First-principles data

When the (110) face of Ca-Mg-Ag-Ga compound CaMgAgGa (F-43m, No. 216) (4.9 Å film) is calculated with HSEsol (remark: doubtful: it includes the strain energy of another functional's geometry), the γ_surf is 0.68 J/m2.
We ran r2SCAN+rVV10 on a (010)-oriented Cu2 S1 Se3 Si1 Zn1 surface (P1, No. 1) and found that its γ_surf is 0.60 J/m2.